r2SCAN meta-GGA run on BaSi4O9 (space group P-6c2) finished: pressure coefficient of the highest-frequency mode = 7.0 cm-1/GPa, Grueneisen coefficient of the highest-lying vibrational mode = 0.87, smallest Gruneisen parameter of phonon modes at 50 cm-1 and above = -2.5, volumetric elastic modulus = 146 GPa
r2SCAN meta-GGA run on breyite (CaSiO3) (space group P-1) finished: pressure coefficient of the highest-frequency mode = 6.6 cm-1/GPa, Grueneisen coefficient of the highest-lying vibrational mode = 0.50, smallest Gruneisen parameter of phonon modes at 50 cm-1 and above = 0.1, volumetric elastic modulus = 80 GPa; vs lab value: CaSiO3 (perovskite, Pm-3m): bulk modulus 246 GPa (from high-pressure compression data, K0' = 4, not quenchable)
r2SCAN+U run on CaNiO₇P₂ (space group P1̄) finished: pressure coefficient of the highest-frequency mode = 6.0 cm-1/GPa, Grueneisen coefficient of the highest-lying vibrational mode = 0.41, volumetric elastic modulus = 81 GPa
r2SCAN meta-GGA run on columbite-type MgV2O6 (space group Pbcn) finished: pressure coefficient of the highest-frequency mode = 3.9 cm-1/GPa, Grueneisen coefficient of the highest-lying vibrational mode = 0.60, smallest Gruneisen parameter of phonon modes at 50 cm-1 and above = 0.15, volumetric elastic modulus = 149 GPa
r2SCAN meta-GGA run on CaFe₂P₂ (space group I4/mmm) (remark: In frozen waves, with the same functional and other k-points, the mode nearest to the one at 183 cm⁻¹ lies at 165, so that frequency is doubtful) finished: pressure coefficient of the highest-frequency mode = 6.7 cm-1/GPa, Grueneisen coefficient of the highest-lying vibrational mode = 0.93, smallest Gruneisen parameter of phonon modes at 50 cm-1 and above = 0.37, volumetric elastic modulus = 51 GPa